{"formula": "Mg2CdZn2O5", "sg": "R3m", "xc": "DFT (r2SCAN)", "cell volume V (hexagonal axes) [Å³]": 379.6, "number of formula units Z": 3}
{"formula": "Mg4SeTe3", "sg": "R3m", "xc": "SCAN+rVV10", "cell volume V (hexagonal axes) [Å³]": 752.9, "number of atoms in the cell": 24, "volume per atom [Å³]": 31.37}
{"formula": "PbMgSSe", "sg": "R3m", "xc": "DFT (PBEsol)", "cell volume V (hexagonal axes) [Å³]": 274.6, "number of formula units Z": 3}
{"formula": "CdSnS3", "sg": "R-3", "xc": "r2SCAN+rVV10", "cell volume V (hexagonal axes, Z = 6) [Å³]": 661.8, "volume per atom [Å³]": 22.06}
{"formula": "EuPd2Ga", "sg": "Pnma", "xc": "PBE+U", "cell volume V [Å³]": 324.0, "number of formula units Z": 4}
{"formula": "platinum monobismuthide", "sg": "Pm-3m", "xc": "optB88-vdW", "cell volume V [Å³]": 45.30, "number of atoms in the cell": 2}
{"formula": "KTcCl6", "sg": "R-3m", "xc": "DFT (PBEsol)", "cell volume V (hexagonal axes, Z = 3) [Å³]": 601.2}
{"formula": "ZnSnO2", "sg": "P4/nmm", "xc": "DFT (LDA)", "cell volume V (Z = 2) [Å³]": 129.3}
{"formula": "Sn5SeTe4", "sg": "R-3m", "xc": "SevenNet-0 (machine-learned potential)", "cell volume V (hexagonal axes) [Å³]": 957.1, "number of atoms in the cell": 30}
{"formula": "In2Ga2AsSb3", "sg": "P4mm", "xc": "MS-B86bl", "cell volume V [Å³]": 199.6, "number of formula units Z": 1, "volume per atom [Å³]": 24.95}
{"formula": "Hf2BAs", "sg": "P6_3/mmc", "xc": "DFT (r2SCAN)", "cell volume V [Å³]": 134.7, "number of atoms in the cell": 8}
{"formula": "CdHg2S2Se", "sg": "Cmc2_1", "xc": "GAM", "cell volume V [Å³]": 702.0, "number of atoms in the cell": 24, "volume per atom [Å³]": 29.25}
{"formula": "CdZn4S2Te3", "sg": "Cm", "xc": "r2SCAN+rVV10", "cell volume V (20 atoms) [Å³]": 508.8}
{"formula": "germanium", "xc": "Tersoff (force field)", "cell volume V [Å³]": 181.0, "number of atoms in the cell": 8}
{"formula": "RbCdIrBrCl5", "sg": "P1", "xc": "hybrid DFT (HSE06)", "cell volume V [Å³]": 279.5, "number of atoms in the cell": 9}
{"formula": "Ca2AsH", "sg": "P4/nmm", "xc": "DFT (PBEsol)", "cell volume V (Z = 2) [Å³]": 154.6}
{"formula": "NiPtBi2", "sg": "P-3m1", "xc": "DFT (PBEsol)", "cell volume V (Z = 1) [Å³]": 83.01}
{"formula": "La6NTe5", "sg": "C2/m", "xc": "r2SCAN+rVV10", "cell volume V [Å³]": 741.8, "number of atoms in the cell": 24}
{"formula": "Ti4TaCrGe4", "sg": "P3m1", "xc": "DFT (r2SCAN)", "cell volume V [Å³]": 187.0, "number of formula units Z": 1}
{"formula": "GaSnTaO6", "sg": "P4_2nm", "xc": "DFT (LDA)", "cell volume V (Z = 2) [Å³]": 197.8}
{"formula": "Hg4Zn4Se3S5", "sg": "P1", "xc": "Stillinger-Weber (force field)", "cell volume V [Å³]": 376.6, "number of formula units Z": 1}
{"formula": "VMo6", "sg": "R-3m", "xc": "vdW-DF-cx", "cell volume V (hexagonal axes) [Å³]": 315.7, "number of atoms in the cell": 21, "volume per atom [Å³]": 15.03}
{"formula": "NaCu3Sb2", "sg": "P-3m1", "xc": "DFT (r2SCAN)", "cell volume V (Z = 1) [Å³]": 122.1, "volume per atom [Å³]": 20.35}
{"formula": "HfTi4Zn5", "sg": "P4/mmm", "xc": "DFT (PBEsol)", "cell volume V [Å³]": 153.7, "number of atoms in the cell": 10}